Calculated properties

At the rev-vdW-DF2 level, PrBr2 [I4/mmm] shows a unit cell volume (6 atoms) of 171.2 Å³ and a volume per atom of 28.53 Å³.
At the PET-MAD-S 1.6 (machine-learned potential) level, Mg2Y2HgAu3 [I4mm] shows a unit cell volume of 337.3 Å³ and a number of atoms in the cell of 16.
At the HSE06 level, Al4Ir5W [P4/mmm] shows a unit cell volume (Z = 1) of 135.4 Å³.
At the PET-OMat-S (machine-learned potential) level, SnGe [P3m1] shows a unit cell volume of 363.3 Å³ and a number of formula units Z of 6.
According to HSE06, Cu2K3O4 [Cmcm] has a unit cell volume (Z = 4) of 602.6 Å³.
According to PBEsol, BaLaO6I [P312] has a unit cell volume of 157.8 Å³, a number of atoms in the cell of 9 and a volume per atom of 17.53 Å³.
At the r2SCAN level, In3Rh2 [P-3m1] shows a unit cell volume (Z = 1) of 95.80 Å³ and a volume per atom of 19.16 Å³.
At the LDA level, beta-InCl [Cmcm] shows a unit cell volume of 209.2 Å³, a number of atoms in the cell of 8 and a volume per atom of 26.15 Å³.
According to r²SCAN+D4, ZnAlF5·2H2O [Imma] has a unit cell volume of 476.8 Å³ and a number of atoms in the cell of 52.
According to r²SCAN+U+rVV10, RbNaCo2Cl6 [C2/c] has a unit cell volume of 998.0 Å³ and a number of formula units Z of 4.
According to PBEsol, ScPa9 [P4/nmm] has a unit cell volume (Z = 2) of 470.8 Å³.
According to r2SCAN, HgFr4P2 [R-3m] has a unit cell volume (hexagonal axes, Z = 3) of 996.4 Å³ and a volume per atom of 47.45 Å³.
At the PET-OMat-S (machine-learned potential) level, Pt3Hg3Ga2 [Pmm2] (remark: doubtful: it relaxed to a cell whose proportions differ from the given one's by over 8%) shows a unit cell volume of 166.4 Å³ and a number of formula units Z of 1.
At the r²SCAN+U level, CoCs2O3 [P-6m2] shows a unit cell volume of 541.1 Å³, a number of atoms in the cell of 18 and a volume per atom of 30.06 Å³.
At the r2SCAN level, YIn2Sc3N6 [P2/m] shows a unit cell volume of 149.5 Å³, a number of atoms in the cell of 12 and a volume per atom of 12.46 Å³.
According to r2SCAN, Zn4CdS5 [Imm2] has a unit cell volume (20 atoms) of 412.1 Å³.
At the MACE-MPA-0 (machine-learned potential) level, SnAl5Ag12 [P-62m] shows a unit cell volume (Z = 1) of 313.8 Å³.
According to PBE, Zn4SSeTe2 [P3m1] has a unit cell volume of 410.1 Å³, a number of formula units Z of 2 and a volume per atom of 25.63 Å³.
According to PBEsol, ZnNi2Co [I4/mmm] has a unit cell volume (8 atoms) of 87.29 Å³.
At the r2SCAN level, V3BaTe3 [P21/m] shows a unit cell volume of 365.5 Å³ and a number of atoms in the cell of 14.
At the BEEF-vdW level, ZrKCsF6 [P312] shows a unit cell volume (Z = 1) of 218.5 Å³.
According to PBE, LaPdAsO [P4/nmm] has a unit cell volume of 151.6 Å³ and a number of formula units Z of 2.
According to r2SCAN, CuLaS2 [P3m1] has a unit cell volume of 91.02 Å³ and a number of formula units Z of 1.
According to PBEsol, LaPt3Ge [P4mm] has a unit cell volume (5 atoms) of 94.41 Å³.